compound & space group & functional & remark & result \\
\hline
Ba$_2$NiSi$_3$ & Pmm2 & SevenNet-l3i5 (machine-learned potential) & - & cell volume 149.6 Å³; number of formula units Z 1; volume per atom 24.93 Å³ \\
Sc$_2$GaAl$_2$ & Amm2 & DFT-r2SCAN & - & cell volume 183.8 Å³; number of formula units Z 2; volume per atom 18.38 Å³ \\
chromium trioxide & Ama2 & LDA+U & - & cell volume (16 atoms) 205.3 Å³; volume per atom 12.83 Å³ \\
Hg$_2$MgTe$_3$ & Imm2 & DFT-PBEsol & - & cell volume 409.1 Å³; number of formula units Z 2; volume per atom 34.09 Å³ \\
NiP2 & Pnnm & DFT-r2SCAN & - & cell volume 82.26 Å³; number of atoms in the cell 6 \\
LiTlI$_2$ & Cmcm & DFT-HSE06 & - & cell volume (16 atoms) 604.6 Å³ \\
Ca$_2$Bi$_2$TeCl$_5$ & P$\bar{3}$m1 & r2SCAN+rVV10 & - & cell volume (20 atoms) 604.6 Å³ \\
ordered In$_{1.5}$Al$_{0.5}$Se$_3$ & R3 & r2SCAN+SOC & - & cell volume (hexagonal axes) 732.6 Å³; number of atoms in the cell 30; volume per atom 24.42 Å³ \\
L12 VRh$_3$ & - & rev-vdW-DF2 & - & cell volume (4 atoms) 54.11 Å³; volume per atom 13.53 Å³ \\
Cs2AgAuCl6 & I4/mmm & DFT-PBEsol & - & cell volume (Z = 2) 568.6 Å³; volume per atom 28.43 Å³ \\
MnIn$_{31}$As$_{31}$Te & R3m & r2SCAN+rVV10 & - & cell volume (hexagonal axes, Z = 3) 5416 Å³ \\
Hf$_4$Zr$_2$CoBi$_2$ & Amm2 & MACE-MPA-0 (machine-learned potential) & - & cell volume (Z = 2) 390.2 Å³ \\
rhombohedral Pb₄SSeTe₂ & R3m, #160 & HSE03 & - & cell volume (hexagonal axes) 747.9 Å³; number of formula units Z 3 \\
Li$_6$AlTa$_{24}$Se$_{49}$ & Cm & r2SCAN+rVV10 & - & cell volume (160 atoms) 4080 Å³ \\
MnIn$_2$OsO$_8$ & Cmmm & r2SCAN+U & - & cell volume (24 atoms) 286.6 Å³ \\
Sr$_2$RuBO$_6$ & Fm$\bar{3}$m & DFT-PBEsol & not the ground state; doubtful & cell volume 404.6 Å³; number of formula units Z 4; volume per atom 10.12 Å³ \\
FePt3B2 & Fmm2 & DFT-PBEsol & - & cell volume (Z = 4) 274.1 Å³ \\
LaIrIn$_2$ & Cmcm & DFT-r2SCAN & - & cell volume 374.1 Å³; number of formula units Z 4 \\
Pd8SbP2 & C2/m & optPBE-vdW & - & cell volume (22 atoms) 351.4 Å³ \\
Cu$_2$Ge$_2$STe$_3$ & R3m & DFT-HSE06 & - & cell volume (hexagonal axes, 24 atoms) 515.1 Å³ \\
Ga$_2$TiO$_2$ & P2$_1$2$_1$2 & DFT-r2SCAN & - & cell volume 307.2 Å³; number of atoms in the cell 20 \\
Ga$_2$NAs & P3m1 & PET-OMAD-S (machine-learned potential) & - & cell volume 199.4 Å³; number of formula units Z 3 \\
In3Al2P2As3 & Imm2 & DFT-r2SCAN & - & cell volume 500.9 Å³; number of formula units Z 2; volume per atom 25.05 Å³ \\
BaMgS$_2$ & Pmmn & vdW-DF3-opt1 & - & cell volume (8 atoms) 199.0 Å³ \\
FeIn3 & P42/mnm & DFT-HSE06 & doubtful: a missing or small moment may come from starting with too little spin, or none & cell volume 329.6 Å³; number of formula units Z 4 \\
Pd$_3$Ni$_4$Ge$_4$Si & I4mm & WC & - & cell volume (24 atoms) 329.8 Å³; volume per atom 13.74 Å³ \\
Pb2ZrSnO6 & P4mm & MACE-MPA-0 (machine-learned potential) & - & cell volume (10 atoms) 147.1 Å³ \\
Ge$_2$SeO$_3$ & P2$_1$ & MACE-MPA-0 (machine-learned potential) & - & cell volume (Z = 2) 224.8 Å³ \\
Cs$_2$In$_2$Cl$_5$ & Imma & r2SCAN+rVV10 & - & cell volume 1238 Å³; number of atoms in the cell 36 \\
Al3Si2C2N3 & R3m & HSEsol & - & cell volume (hexagonal axes) 307.2 Å³; number of atoms in the cell 30 \\
TaPbP & P4/nmm & r2SCAN+SOC & - & cell volume 121.2 Å³; number of formula units Z 2; volume per atom 20.20 Å³ \\
SrRh$_2$SiGe & P4/nmm & DFT-r2SCAN & - & cell volume (Z = 2) 180.7 Å³; volume per atom 18.07 Å³ \\